Ti0.6563Nb0.3437 (Im-3m, bcc, beta-annealed and quenched) by measurement -> Sommerfeld coefficient 10.8 mJ/(mol K²)
RbOs2O6 (β-pyrochlore, approximate) by measurement -> Sommerfeld coefficient 39.96 mJ/(mol K²)
Zr by measurement -> Sommerfeld coefficient 3 mJ/(mol K²)
As (rhombohedral) by measurement -> Sommerfeld coefficient 0.192 mJ/(mol K²)
C6Li (stage 1) by measurement -> Sommerfeld coefficient 3.5 mJ/(mol K²)
Nb0.2Re0.2Zr0.2Hf0.2Ti0.2 (bcc) by measurement -> Sommerfeld coefficient 5.7 mJ/(mol K²)
ZrC by measurement -> Sommerfeld coefficient 0.75 mJ/(mol K²)
In by measurement -> Sommerfeld coefficient 1.63 mJ/(mol K²)